Calculated properties

Q: What does PBEsol give for TaZrVN$_{3}$ (space group P3, #143)?
A: The lowest zone-centre optic mode frequency (negative when imaginary) is 151.5 1/cm, the phonon contribution to the basal-plane electrical resistivity at room temperature is 43.07 μΩ-cm, the c-axis resistivity due to electron-phonon scattering at room temperature is 47.58 μΩ-cm, the electron-phonon coupling parameter is 0.374 and the electronic mean free path ℓ at room temperature is 6.195 nm.

Q: What does r2SCAN give for Ta$_{2}$CN (space group P3m1, #156) (-3% equibiaxial strain in (0001))?
A: The lowest zone-centre optic mode frequency (negative when imaginary) is 75.55 1/cm.

Q: What does r2SCAN give for HfZr2Rh6Ga3 (space group Immm) (at 5 GPa)?
A: The lowest zone-centre optic mode frequency (negative when imaginary) is 102.8 1/cm.

Q: What does PET-OMAD-S (machine-learned potential) give for Mg3Y6Al2In (space group Immm) (+1.5% shear strain between [010] and [001])?
A: The lowest zone-centre optic mode frequency (negative when imaginary) is 44.83 1/cm.

Q: What does PET-OMat-S (machine-learned potential) give for GaAl$_{2}$B$_{2}$P$_{5}$ (space group R3m, #160) (cell parameters taken from GaAl$_{2}$B$_{2}$As$_{5}$)?
A: The lowest zone-centre optic mode frequency (negative when imaginary) is 75.48 1/cm.

Task: estimate the rVV10 result for InGa$_{5}$Te$_{3}$Se$_{3}$ (space group Cm, #8) ([010] axis strained uniaxially by +1%).
Answer: lowest zone-centre optic mode frequency (negative when imaginary) 40.54 1/cm

Q: What does PET-OMat-S (machine-learned potential) give for YCu$_{4}$Ag (space group F$\bar{4}$3m, #216)?
A: The lowest zone-centre optic mode frequency (negative when imaginary) is 104.3 1/cm.

Task: estimate the HSE06 result for P2OSeS (space group P1) (on the lattice of As2OSeS).
Answer: lowest zone-centre optic mode frequency (negative when imaginary) 40.37 1/cm

Task: estimate the PET-OMat-S (machine-learned potential) result for Ca2PtRh3 (space group R-3m).
Answer: lowest zone-centre optic mode frequency (negative when imaginary) 86.34 1/cm

Q: What does MACE-MPA-0 (machine-learned potential) give for TiCrSi$_{4}$C$_{6}$ (space group Pmm2, #25)?
A: The lowest zone-centre optic mode frequency (negative when imaginary) is 111.9 1/cm.

Q: What does PET-MAD-S 1.6 (machine-learned potential) give for Ag$_{2}$Cu$_{3}$Al$_{2}$ (space group C2/m, #12) (under uniaxial strain of -3% in the [001] direction, other dimensions fixed)?
A: The lowest zone-centre optic mode frequency (negative when imaginary) is 89.01 1/cm.

Q: What does HISS give for ordered BeSn$_{0.5}$Si$_{0.5}$As$_{2}$ (space group I$\bar{4}$, #82) (-1.6% equibiaxial strain in (110))?
A: The lowest zone-centre optic mode frequency (negative when imaginary) is 105.6 1/cm.

Q: What does B1WC give for RbMgBi (space group P4/nmm, #129)?
A: The lowest zone-centre optic mode frequency (negative when imaginary) is 53.00 1/cm.

Task: estimate the PBEsol result for KAgMgSeS (space group P-1).
Answer: lowest zone-centre optic mode frequency (negative when imaginary) 32.32 1/cm, direction-averaged optical dielectric constant 4.821 and isotropically averaged refractive index n(λ → ∞) 2.196

Q: What does PBEsol give for HfPtSi (space group P-62m)?
A: The lowest zone-centre optic mode frequency (negative when imaginary) is 62.54 1/cm.

Task: estimate the r2SCAN result for ScSbNi$_{2}$O$_{6}$ (space group R3, #146) (-1.5% equibiaxial strain in (11$\bar{2}$0)) (remark: not the ground state).
Answer: lowest zone-centre optic mode frequency (negative when imaginary) 180.4 1/cm

Q: What does MACE-MPA-0+D3(BJ) (machine-learned potential) give for As$_{4}$Se$_{5}$ (space group P2$_{1}$/m, #11)?
A: The lowest zone-centre optic mode frequency (negative when imaginary) is 19.27 1/cm.

Q: What does PBEsol give for ZnAlNO (space group Pca2$_{1}$, #29)?
A: The lowest zone-centre optic mode frequency (negative when imaginary) is 120.9 1/cm, the direction-averaged optical dielectric constant is 4.513 and the isotropically averaged refractive index n(λ → ∞) is 2.124.

Q: What does PBEsol give for MnFe$_{2}$Ni (space group I4/mmm, #139) (+1% equibiaxial strain in (001)) (remark: doubtful)?
A: The lowest zone-centre optic mode frequency (negative when imaginary) is 194.8 1/cm.

Q: What does r2SCAN give for Ta$_{3}$FeRh$_{2}$ (space group P4/mmm, #123)?
A: The lowest zone-centre optic mode frequency (negative when imaginary) is 68.30 1/cm.

Task: estimate the PET-MAD-S 1.6 (machine-learned potential) result for Ca$_{2}$Mg$_{2}$AsS$_{2}$Cl (space group Imm2, #44).
Answer: lowest zone-centre optic mode frequency (negative when imaginary) -90.23 1/cm

Q: What does r2SCAN give for BaIr2Pd (space group R3m)?
A: The lowest zone-centre optic mode frequency (negative when imaginary) is 57.60 1/cm.

Q: What does HSE06 give for Ag$_{2}$ZnCl$_{4}$ (space group I$\bar{4}$2m, #121)?
A: The lowest zone-centre optic mode frequency (negative when imaginary) is 32.48 1/cm.

Q: What does SevenNet-l3i5 (machine-learned potential) give for TiTaRe2 (space group Pmmm)?
A: The lowest zone-centre optic mode frequency (negative when imaginary) is 58.99 1/cm.